Simulation summary

| Formula | Space group | System | Functional | Result |
|---|---|---|---|---|
| Ta2Ge | Pnma | (112) surface plane | DFT-r2SCAN | work function φ 4.39 eV |
| Ag3Cd2AsO6 | C2/m | sheared by +1.2% between the [010] and [100] axes | DFT-r2SCAN | E_strained − E_unstrained 0.249 meV/atom; tangential stress 0.473 GPa |